DFT results

At the PBE+U level, lithium chromium diphosphate (LiCrP2O7) (space group P21, No. 4) shows a cell volume (Z = 2) of 264.2 Å³.

At the DFT-HSE06 level, Ag23Hg(AsO4)7(SO4) (space group P1, No. 1) shows a cell volume (64 atoms) of 960.0 Å³.

At the MACE-MPA-0 (machine-learned potential) level, Co4GeSi (space group P4/mmm, No. 123) shows a cell volume (6 atoms) of 76.88 Å³ and a volume per atom of 12.81 Å³.

According to DFT-PBE, NiMoP2 (space group P63/mmc) has a cell volume (8 atoms) of 108.6 Å³.

According to DFT-PBEsol, HfRu2TiN2 (space group Pm) has a cell volume of 72.72 Å³ and a number of atoms in the cell of 6.

According to r2SCAN+D4, rhombohedral AgBiSe2 (space group R-3m) has a cell volume (hexagonal axes, 12 atoms) of 293.8 Å³.

According to DFT-r2SCAN, BiAlCl6 (space group R-3, No. 148) has a cell volume (hexagonal axes, Z = 3) of 587.7 Å³.

At the PET-MAD-S 1.6 (machine-learned potential) level, PbHg2MgTe3S (space group P1, No. 1) shows a cell volume (8 atoms) of 269.3 Å³.

At the LAK level, TaTcIrAl (space group P-43m, No. 215) shows a cell volume of 244.6 Å³ and a number of formula units Z of 4.

At the DFT-r2SCAN level, EuGe2-type calcium disilicide shows a cell volume of 64.23 Å³ and a number of atoms in the cell of 3.

According to DFT-r2SCAN, Mn2SiN3 (space group Cmc21, No. 36) has a cell volume (24 atoms) of 257.5 Å³.

At the DFT-PBE level, MgGePBi (space group R3m, No. 160) shows a cell volume (hexagonal axes, Z = 3) of 316.8 Å³.

At the DFT-PBEsol level, ScNb2In3 (space group Cmmm, No. 65) shows a cell volume (12 atoms) of 235.2 Å³.

According to PET-OMat-S (machine-learned potential), Zr8Ir5RhNi2 (space group Cm, No. 8) has a cell volume of 582.4 Å³, a number of atoms in the cell of 32 and a volume per atom of 18.20 Å³.

According to CHGNet 0.3.0 (machine-learned potential), Sr2RuRhO6 (space group R-3, No. 148) has a cell volume (hexagonal axes) of 377.1 Å³, a number of atoms in the cell of 30 and a volume per atom of 12.57 Å³.

According to optB88-vdW, kesterite Ag2ZnSiSe4 has a cell volume of 401.0 Å³, a number of atoms in the cell of 16 and a volume per atom of 25.06 Å³.